First-principles data

tetragonal AgGaSe$_2$(103) covered by tetragonal AgGaS$_2$(103)
functional: r²SCAN+rVV10
interfacial work of separation: 1.33 J/m^2
d$_{min}$ (film–substrate): 2.29 Å
interface dipole potential: -0.369 eV

orthorhombic Al$_6$NiRh$_3$ in Amm2, no. 38
functional: CHGNet 0.3.0 (machine-learned potential)
volume: 14 A^3/atom

β-Si3N4 in P63/m
functional: r²SCAN
S$_{11}$ + S$_{12}$ at 0 K: 1.72 1/TPa
elastic compliance S$_{13}$ at 0 K: -0.34 1/TPa
elastic compliance S$_{33}$ at 0 K: 1.92 1/TPa

monoclinic As$_2$BaHfO$_8$ in C2/m, no. 12, P = 16 GPa
functional: r²SCAN+D3(BJ)-ATM
lowest ω$_{opt}$(Γ) (< 0 if imaginary): -29.76 cm-1
⟨ε$_∞$⟩: 3.495
directionally averaged long-wavelength refractive index: 1.870

hexagonal GeNi$_2$ in P$\bar{6}$2m, no. 189
functional: GGA-PBEsol
ΔH$_f$: -0.4 eV/atom
measured: GeNi2 (Pnma): formation enthalpy = -110.1 kJ/mol

monoclinic KZnBr$_3$·2H$_2$O in P2$_1$/c, no. 14
functional: r²SCAN
remark: without LO-TO splitting
maximum zone-center phonon frequency (no LO-TO splitting): 3740 cm-1

trigonal BiCaO$_6$Os in P$\bar{3}$1c, no. 163, 189Os Mössbauer spectrum
functional: r²SCAN
isomer shift δ at the Os site referred to the iridium-189 source: -1.38 mm/s

orthorhombic Ba$_3$In$_4$Pt$_4$ in Immm, no. 71
functional: r²SCAN
volume: 25 A^3/atom

tetragonal CoFeV$_2$ in P4/mmm, no. 123
functional: r²SCAN
unscreened Drude plasma energy: 4.14 eV
lowest plasmon excitation energy: 16.32 eV
α$_s$ (opaque sample): 41 %
visible light transmittance of a 10 nm film: 15 %
hyperbolic window width: 0.00 eV
average interband contribution to Im(ε) in the 800–2500 nm range: 39

alpha-cristobalite GeO2 in P41212, (100) surface, 12.5 Å film
functional: PBEsol+D3(BJ)
surface ionization energy: 7.8 eV

zinc blende InP in F$\bar{4}$3m, no. 216
functional: AMSET without the carriers' screening of phonons (r²SCAN's bands fitted to HSE06's, with spin-orbit coupling)
n-type carrier mobility at 600 K computed with AMSET: 688 cm²/(V s)
maximum n-type power factor at 600 K (AMSET): 8.3 μW/(cm K²)
Seebeck coefficient calculated with AMSET at 600 K and an electron concentration of 10¹⁹ cm⁻³: -118 μV K⁻¹
peak n-type ZT at 600 K with an assumed lattice thermal conductivity: 0.38
electron mobility μ$_e$ at 600 K along the second-highest-mobility axis (AMSET): 688 cm²/(V s)
inverse electron lifetime due to polar phonons in the impurity-free crystal at 600 K: 23.0 per ps

BaCoSbO5 in C2/c
functional: r²SCAN+U
remark: has imaginary modes; without LO-TO splitting
maximum zone-center phonon frequency (no LO-TO splitting): 793 cm-1